- P63/mmc InGaO3(0001) on R-3 La4Ti3O12(0001): r²SCAN+rVV10 with HSE06 band edges valence band offset E<sub>v</sub>(InGaO<sub>3</sub>) − E<sub>v</sub>(La<sub>4</sub>Ti<sub>3</sub>O<sub>12</sub>) -3.27 eV, conduction band offset E<sub>c</sub>(InGaO<sub>3</sub>) − E<sub>c</sub>(La<sub>4</sub>Ti<sub>3</sub>O<sub>12</sub>) -4.46 eV
- tetragonal BaSrTi<sub>2</sub>O<sub>6</sub> (100) [perovskite (110)]/orthorhombic YScO<sub>3</sub> (100) interface: r²SCAN+rVV10 with HSE06 band edges valence band offset E<sub>v</sub>(BaSrTi<sub>2</sub>O<sub>6</sub>) − E<sub>v</sub>(YScO<sub>3</sub>) 0.230 eV, conduction band offset E<sub>c</sub>(BaSrTi<sub>2</sub>O<sub>6</sub>) − E<sub>c</sub>(YScO<sub>3</sub>) -2.77 eV
- SnSe (010) [Cmcm]/tetragonal MgGeAs<sub>2</sub> (001) interface: r²SCAN+rVV10 with HSE06 band edges valence band offset E<sub>v</sub>(SnSe) − E<sub>v</sub>(MgGeAs<sub>2</sub>) 0.15 eV, conduction band offset E<sub>c</sub>(SnSe) − E<sub>c</sub>(MgGeAs<sub>2</sub>) -0.88 eV
- trigonal Pr<sub>2</sub>O<sub>3</sub> (0001)/rhombohedral RbErO<sub>2</sub> (0001) interface: r²SCAN+rVV10 with HSE06 band edges (remark: 4f levels left out) valence band offset E<sub>v</sub>(Pr<sub>2</sub>O<sub>3</sub>) − E<sub>v</sub>(RbErO<sub>2</sub>) -3.62 eV, conduction band offset E<sub>c</sub>(Pr<sub>2</sub>O<sub>3</sub>) − E<sub>c</sub>(RbErO<sub>2</sub>) -3.51 eV
- P21/c La2SiO5(010) on R-3m YOF(0001): r²SCAN+rVV10 with HSE06 band edges valence band offset E<sub>v</sub>(La<sub>2</sub>SiO<sub>5</sub>) − E<sub>v</sub>(YOF) 0.51 eV, conduction band offset E<sub>c</sub>(La<sub>2</sub>SiO<sub>5</sub>) − E<sub>c</sub>(YOF) 0.09 eV
- P-421m BaTe3(001) on Pnnm FeP2(101): r²SCAN+rVV10 with HSE06 band edges valence band offset E<sub>v</sub>(BaTe<sub>3</sub>) − E<sub>v</sub>(FeP<sub>2</sub>) -0.17 eV, conduction band offset E<sub>c</sub>(BaTe<sub>3</sub>) − E<sub>c</sub>(FeP<sub>2</sub>) -0.40 eV
- tetragonal Cu<sub>2</sub>HgSiTe<sub>4</sub> (001)/cubic Mg<sub>2</sub>Ge (110) interface: r²SCAN+rVV10 with HSE06 band edges valence band offset E<sub>v</sub>(Cu<sub>2</sub>HgSiTe<sub>4</sub>) − E<sub>v</sub>(Mg<sub>2</sub>Ge) -0.49 eV, conduction band offset E<sub>c</sub>(Cu<sub>2</sub>HgSiTe<sub>4</sub>) − E<sub>c</sub>(Mg<sub>2</sub>Ge) -0.22 eV
- orthorhombic CsPbBr<sub>3</sub> (010)/cubic Co<sub>3</sub>O<sub>4</sub> (100) interface: r²SCAN+rVV10 with HSE06 band edges valence band offset E<sub>v</sub>(CsPbBr<sub>3</sub>) − E<sub>v</sub>(Co<sub>3</sub>O<sub>4</sub>) 2.20 eV
- orthorhombic SrHfO<sub>3</sub> (010)/monoclinic Al<sub>2</sub>O<sub>3</sub> (100) interface: r²SCAN+rVV10 with HSE06 band edges valence band offset E<sub>v</sub>(SrHfO<sub>3</sub>) − E<sub>v</sub>(Al<sub>2</sub>O<sub>3</sub>) -0.0447 eV, conduction band offset E<sub>c</sub>(SrHfO<sub>3</sub>) − E<sub>c</sub>(Al<sub>2</sub>O<sub>3</sub>) -0.940 eV
- cubic NaCl (100)/tetragonal Sm<sub>2</sub>O<sub>2</sub>Te (102) interface: r²SCAN+rVV10 with HSE06 band edges (remark: 4f levels left out) valence band offset E<sub>v</sub>(NaCl) − E<sub>v</sub>(Sm<sub>2</sub>O<sub>2</sub>Te) -4.17 eV, conduction band offset E<sub>c</sub>(NaCl) − E<sub>c</sub>(Sm<sub>2</sub>O<sub>2</sub>Te) 0.494 eV
- cubic CeO<sub>2</sub> (111)/rhombohedral MgPSe<sub>3</sub> (0001) interface: r²SCAN+rVV10 with HSE06 band edges valence band offset E<sub>v</sub>(CeO<sub>2</sub>) − E<sub>v</sub>(MgPSe<sub>3</sub>) -0.430 eV, conduction band offset E<sub>c</sub>(CeO<sub>2</sub>) − E<sub>c</sub>(MgPSe<sub>3</sub>) 0.0460 eV
- rhombohedral BiFeO<sub>3</sub> (11-20)/cubic AlAs (110) interface: r²SCAN+rVV10 with HSE06 band edges valence band offset E<sub>v</sub>(BiFeO<sub>3</sub>) − E<sub>v</sub>(AlAs) -1.67 eV, conduction band offset E<sub>c</sub>(BiFeO<sub>3</sub>) − E<sub>c</sub>(AlAs) -0.270 eV